Na2B2TeO7 in C2/c by r2SCAN → unit-cell volume 456.0 Å³, number of atoms in the cell 48
Mn6InGa3Al2 in Cm by MACE-MPA-0 (machine-learned potential) (remark: doubtful: it relaxed to a cell whose proportions differ from the given one's by over 8%) → unit-cell volume 341.1 Å³, number of formula units Z 2
titanium (Ti) in Fm-3m by PBE+rVV10L → unit-cell volume (4 atoms) 68.66 Å³
tetragonal zircon bismuth vanadium tetraoxide by MACE-MPA-0 (machine-learned potential) → unit-cell volume (Z = 4) 355.4 Å³, volume per atom 14.81 Å³
Y4Sb2Te3 in P-43m by PBE → unit-cell volume 369.5 Å³, number of formula units Z 1
HfRu6Sn in P4/mmm by PET-OMat-S (machine-learned potential) → unit-cell volume 123.7 Å³, number of atoms in the cell 8
BP in P63/mmc by LDA → unit-cell volume (4 atoms) 61.80 Å³, volume per atom 15.45 Å³
Nb3WC2 in Cm by PBEsol → unit-cell volume 160.5 Å³, number of formula units Z 2
Cd2HfTiO6 in R3 by r2SCAN → unit-cell volume (hexagonal axes) 358.8 Å³, number of formula units Z 3
Zn4HfN4 in P1 by r2SCAN → unit-cell volume (Z = 6) 641.0 Å³
TiCrRh2B2 in P-62m by r2SCAN → unit-cell volume (Z = 3) 200.0 Å³
MgSiP2 in Cm by PBEsol → unit-cell volume (Z = 4) 333.0 Å³, volume per atom 20.81 Å³
L12 NbRh3 by rVV10 → unit-cell volume (Z = 1) 60.52 Å³
InGa3AsSb3 in Amm2 by r2SCAN (remark: doubtful: two programs disagree under PBEsol) → unit-cell volume 460.4 Å³, number of atoms in the cell 16
Mg4ZnS5 in R-3m by PBEsol → unit-cell volume (hexagonal axes) 511.4 Å³, number of formula units Z 3
Ni2TlP2 in I4/mmm by r2SCAN → unit-cell volume (10 atoms) 182.6 Å³
NaMnCrTe3 in P-6c2 by r2SCAN → unit-cell volume (Z = 2) 307.8 Å³, volume per atom 25.65 Å³
MgTa2N4 in Cc by B3LYP → unit-cell volume (Z = 4) 352.0 Å³
BaPdSc2O6 in P21/c by r2SCAN → unit-cell volume (80 atoms) 1096 Å³
Pb2ZnSeTe2 in P-3m1 by PET-OMat-S (machine-learned potential) → unit-cell volume 177.5 Å³, number of formula units Z 1, volume per atom 29.58 Å³
C10H7N3 in P-1 by r²SCAN+D3(BJ) → unit-cell volume (Z = 2) 402.3 Å³, volume per atom 10.06 Å³
HfSSe in P2/m by PET-OMat-S+D3(BJ) (machine-learned potential) → unit-cell volume 138.0 Å³, number of formula units Z 2
C15 LuRh2 in Fd-3m by PBE → unit-cell volume 417.6 Å³, number of atoms in the cell 24, volume per atom 17.40 Å³
iron thioaluminate (FeAl2S4) in P-3m1 by r²SCAN+rVV10 → unit-cell volume (Z = 1) 139.1 Å³
Co3Si in Pmmn by r²SCAN+rVV10 → unit-cell volume 83.75 Å³, number of atoms in the cell 8
NbCoTe2 in Cmce by r²SCAN+D3(BJ) → unit-cell volume (Z = 8) 707.1 Å³, volume per atom 22.10 Å³
Sn3SiO8 in P2/m by PET-MAD-S 1.6 (machine-learned potential) → unit-cell volume 131.7 Å³, number of formula units Z 1
CuSnO2 in P4mm by PBE+D3(BJ) → unit-cell volume (4 atoms) 60.46 Å³, volume per atom 15.11 Å³
Zn2SSe in Pmn21 by PBEsol → unit-cell volume 165.9 Å³, number of formula units Z 2
magnesium titanium trioxide (MgTiO3) in R3m by PBEsol → unit-cell volume (hexagonal axes, Z = 3) 173.9 Å³, volume per atom 11.59 Å³
Zn2TeSe in P-4m2 by LAK → unit-cell volume 215.4 Å³, number of formula units Z 2
Na2BeGeSb2 in P3m1 by PET-OMAD-S (machine-learned potential) → unit-cell volume (Z = 1) 151.0 Å³